Simulation summary

At the r2SCAN level, BaTb2O4 (space group Pnma) shows a ratio of bulk modulus to shear modulus of 1.99, a speed of longitudinal sound waves of 5.16 km s⁻¹, a transverse speed of sound of 2.83 km s⁻¹, an average sound velocity of 3.15 km s⁻¹, a Debye temp. of 374 K and a κ_L,min of 0.96 W/(m·K).